ordered In0.6Al0.4P (space group R3m) by DFT-PBEsol -> lowest optical phonon at the zone centre (negative if imaginary) 41.27 cm⁻¹
PbGa2 (space group I4/mmm) by hybrid DFT (HSE06) (remark: without LO-TO splitting) -> highest zone-center phonon 109 cm⁻¹
ThAl4C4 (space group I4/m), free holes by HSE06 + spin-orbit coupling -> Seebeck coefficient at 900 K (doping 1e+18 per cm³) -86 μV/K, Seebeck coefficient at 900 K (doping 1e+19 per cm³) -15 μV/K, Seebeck coefficient at 900 K (doping 1e+20 per cm³) 270 μV/K, Seebeck coefficient at 900 K (doping 1e+21 per cm³) 156 μV/K
Hf3CrPt12 (space group P4/mmm) by DFT (r2SCAN) -> field gradient Vzz (Cr) -2.08 ×10²¹ V/m², field gradient's asymmetry (Cr) 0.00, quadrupole coupling size (Cr) 7.53 MHz, highest NQR line (Cr) 3.76 MHz
NbAu2Ag (space group P4/mmm), (110) surface, 8.1 Å film by rMS-RPBEl (remark: doubtful: it includes the strain energy of another functional's geometry) -> surface energy 1.46 J/m²
Sr2AuGe2Si (space group Fmmm) by DFT (r2SCAN) -> unscreened plasma energy of free electrons 1.79 eV, least unscreened plasma energy over polarisations 1.41 eV, lowest plasmon 12.93 eV, sunlight absorbed by an opaque piece 57 %, daylight through a 10 nm film 25 %, width of hyperbolic range 0.00 eV
CsAg2Cl3 (space group Immm) by r2SCAN + spin-orbit coupling -> valence spin splitting 0.00 meV, valence spin splitting coefficient α 0.00 eV Å, conduction spin splitting 0.00 meV, conduction spin splitting coefficient α 0.00 eV Å
BaFe2(P2O7)F2 (space group Pmmn) by r2SCAN+U -> hole mass (along a) 28 m_e
lithium cobalt oxide (space group P63/mmc) by HSE06+BSE -> energy of the lowest bright exciton 3.696 eV
Ta2WTi (space group F-43m) by TM -> density of states within about 0.2 eV of the Fermi level 1.410 states/eV per atom, mean Fermi velocity 4.737 10⁵ m/s
La2InGe2 (space group P4/mbm), (1 1 0) face by r2SCAN+rVV10 -> surface energy 1.06 J/m²
K3Yb(PO4)2 (space group C2/m) by DFT (r2SCAN) -> hole mass (along b) 4.7 m_e, hole mass (at 19° from [10−1]) 5.4 m_e, hole mass (at 20° from the normal to the ab plane) 14 m_e
YTlGeCl6 (space group P312) by DFT-PBEsol -> calculated band gap 3.59 eV
NaLi2PO4 (space group Pnma), electron carriers by r2SCAN + spin-orbit coupling -> Seebeck coefficient at 900 K (doping 1e+18 per cm³) -566 μV/K, Seebeck coefficient at 900 K (doping 1e+19 per cm³) -369 μV/K, Seebeck coefficient at 900 K (doping 1e+20 per cm³) -182 μV/K
KTiVBr6 (space group C2/c) by r2SCAN + spin-orbit coupling -> orbital moments (spins along b, Ti) -0.019 μB, orbital moments (spins along b, V) -0.013 μB, orbital moments (spins along [1 0 0.46], Ti) -0.009 μB, orbital moments (spins along [1 0 0.46], V) -0.014 μB
VCr6Mn2 (space group C2/m) by DFT (r2SCAN) -> formation energy 0.22 eV per atom
In2SnSTe2 (space group P3m1) by optB88-vdW -> volume 29.5 Å³ per atom
CaBi2O(PO4)2 (space group Pnma) by DFT (r2SCAN) -> electrons per atom (filled shells, Bi 6s) 1.8, band centre from the valence band top (filled shells, Bi 6s) -8.23 eV, electrons per atom (filled shells, Bi 6p) 1.2, band centre from the valence band top (filled shells, Bi 6p) -4.34 eV, electrons per atom (filled shells, P 3p) 1.0, band centre from the valence band top (filled shells, P 3p) -5.44 eV
Nb2NiSe2S4 (space group C2/m), absolute temperature 600 K by r2SCAN+rVV10 -> lattice thermal conductivity 7.7 W/(m K), isotopically pure lattice thermal conductivity 7.8 W/(m K), lattice thermal conductivity in 100 nm grains 5.1 W/(m K), lattice thermal diffusivity 3.8 mm²/s, isochoric heat capacity 2.03 MJ/(m³ K), heat capacity weighted anharmonic linewidth percent of frequency 1.6
tetragonal TiAl(101)/scheelite-type CaZnF4(112) by r2SCAN+rVV10 with HSE06 band edges (remark: this method failed a lab check: a barrier's change between two metals on one substrate) -> electron barrier 1.51 eV, hole barrier 6.31 eV
CuSbSe (space group Pmn21) by PET-OMat-S (machine-learned potential) -> formation energy -0.08 eV per atom
AgBSe2 (space group Pna21), temperature: 900, bands: hse06, carriers: electrons, doping: 19 by r2SCAN's bands fitted to HSE06's (with spin-orbit coupling) -> band gap of the bands used, in HSE06 with spin-orbit coupling 2.68 eV
Ni8Sb11Te5 (space group R3) by DFT (r2SCAN) -> shear modulus 56 GPa, Young's modulus 139 GPa
BaTa4S8 (space group P-1) by r2SCAN+rVV10 -> nearest neighbours (Ta–S) 2.45 Å, nearest neighbours (Ba–S) 2.94 Å